Sc3SnB (Pm-3m)
functional: r2SCAN meta-GGA
unit cell volume (Z = 1): 100.3 Å³

Rb₂Sb₂Si (Ibam)
functional: r²SCAN+D3(BJ)-ATM
unit cell volume: 770.6 Å³
number of formula units Z: 4
volume per atom: 38.53 Å³

MnRbSbSe₃ (Cmc2₁)
functional: r²SCAN+rVV10
unit cell volume (24 atoms): 695.8 Å³

Na2SbO(OH)5 (P-1)
functional: r2SCAN meta-GGA
unit-cell volume (28 atoms): 262.6 Å³

Ge₃O₈Si (P1)
functional: DFT (PBEsol)
unit cell volume: 191.7 Å³
number of formula units Z: 1

C₈H₁₆B₂CaN₄ (Ccce)
functional: r²SCAN+rVV10
unit cell volume: 1244 Å³
number of atoms in the cell: 124

Br₆InMgRb (P312)
functional: DFT (PBEsol)
volume of the conventional unit cell: 315.1 Å³
number of formula units Z: 1

ZrVGe (I4/mmm)
functional: DFT (PBEsol)
volume of the conventional unit cell (12 atoms): 197.9 Å³

purple plague (AuAl₂) (Fm3̄m)
functional: PET-OMAD-S (machine-learned potential)
volume of the conventional unit cell: 216.5 Å³
number of formula units Z: 4
volume per atom: 18.04 Å³

HgFeRh4Al2 (P4/mmm)
functional: MACE-MPA-0 (machine-learned potential)
volume of the unit cell (Z = 1): 117.5 Å³
volume per atom: 14.69 Å³

LaZn₃ (Pmmn)
functional: DFT (PBEsol)
cell volume (8 atoms): 160.3 Å³

iron tetrafluoride (I4₁md)
functional: HSE06 hybrid DFT
volume of the unit cell (20 atoms): 256.8 Å³

lanthanum magnesium pentaborate (P2₁/c)
functional: r2SCAN meta-GGA
unit cell volume: 635.8 Å³
number of formula units Z: 4

MoV₆ (R3̄)
functional: MACE-MPA-0 (machine-learned potential)
cell volume (hexagonal axes, 21 atoms): 287.7 Å³

GaLi₂Rh (F4̄3m)
functional: N12
cell volume (Z = 4): 206.9 Å³

As₂CuNb₆ (P6̄2m)
functional: DFT (PBEsol)
volume of the unit cell (Z = 1): 147.4 Å³
volume per atom: 16.38 Å³

2H-SSeW (P6₃mc)
functional: rev-vdW-DF2
unit cell volume (6 atoms): 113.2 Å³
volume per atom: 18.87 Å³

beta-As₂BaZn₂ (I4/mmm)
functional: optB86b-vdW
volume of the unit cell: 228.2 Å³
number of atoms in the cell: 10

Zn15NiO16 (Cm)
functional: r²SCANh
volume of the unit cell: 750.7 Å³
number of atoms in the cell: 64
volume per atom: 11.73 Å³

zinc-blende GaSb (F-43m)
functional: r2SCAN meta-GGA
unit-cell volume (Z = 4): 231.0 Å³
volume per atom: 28.88 Å³

cadmium tin arsenide (P4̄m2)
functional: PET-OMAD-S (machine-learned potential)
unit cell volume (Z = 1): 112.0 Å³

BHfSTi (R3m)
functional: HISS
volume of the unit cell (hexagonal axes, Z = 3): 172.6 Å³

CoSn₃Ti₅ (P6₃/mcm)
functional: DFT (PBE)
unit-cell volume: 321.1 Å³
number of atoms in the cell: 18
volume per atom: 17.84 Å³

S₂SeSr₆Te₃ (C2)
functional: HSE06 hybrid DFT
cell volume V (Z = 2): 792.9 Å³
volume per atom: 33.04 Å³